Computed values

Task: estimate the PET-OMat-S (machine-learned potential) result for tetragonal GaPd₈ (I4/mmm, tetragonal).
Answer: volume of the conventional unit cell (Z = 2) 273.1 Å³

Q: What does EAM (force field) give for orthorhombic PtNiW₂ (Pmm2, orthorhombic)?
A: The volume of the conventional unit cell (Z = 1) is 61.42 Å³.

Q: What does r2SCAN meta-GGA give for tetragonal Pb₃O₄?
A: The volume of the conventional unit cell is 527.2 Å³ and the number of formula units Z is 4.

Task: estimate the PET-OMat-S (machine-learned potential) result for V3W2 (C2/m).
Answer: volume of the conventional unit cell 290.4 Å³ and number of atoms in the cell 20

Task: estimate the HISS result for triclinic ScInGeAl (P-1, triclinic).
Answer: cell volume V (4 atoms) 76.59 Å³

Task: estimate the Stillinger-Weber (force field) result for Cd2Hg2SSe3 (R3m).
Answer: cell volume (hexagonal axes) 652.2 Å³ and number of formula units Z 3

Task: estimate the r2SCAN meta-GGA result for Ba2GeSiN4 (Cmc21).
Answer: unit cell volume 639.0 Å³, number of formula units Z 4 and volume per atom 19.97 Å³

Q: What does HSE06+D3 give for modified-fluorite RuO₂?
A: The cell volume is 112.1 Å³ and the number of atoms in the cell is 12.